Computed values

* CuV2(P2O7)2 in P21/c: HSE06 calculated minimum vertical gap between the valence and conduction bands 2.58 eV
* PdSeO4 in C2/c: HSE06 calculated minimum vertical gap between the valence and conduction bands 3.46 eV, calculated SOC-corrected band gap 3.24 eV
* Cs1 Hg1 Lu1 Te3 in Cmcm: HSEsol calculated minimum vertical gap between the valence and conduction bands 1.61 eV, calculated SOC-corrected band gap 1.34 eV, D_calc 6.91 g/cm³, ΔE vs. competing phases -12 meV/atom
* BiXeF9 in P-1: HSE06 calculated minimum vertical gap between the valence and conduction bands 3.86 eV, calculated SOC-corrected band gap 3.93 eV, calculated minimum vertical band gap in the presence of SOC 3.93 eV
* N4 Sr4 Zr1 in P-1: HSE06 calculated minimum vertical gap between the valence and conduction bands 1.88 eV, calculated SOC-corrected band gap 1.76 eV
* Bi4 Cr1 S7 in C2/m: HSE06 calculated minimum vertical gap between the valence and conduction bands 0.76 eV
* half-Heusler TiPtSn in F-43m: rVV10 calculated minimum vertical gap between the valence and conduction bands 1.39 eV
* Be1 F6 Li4 in Cc: HSE06 calculated minimum vertical gap between the valence and conduction bands 10.30 eV, calculated SOC-corrected band gap 10.29 eV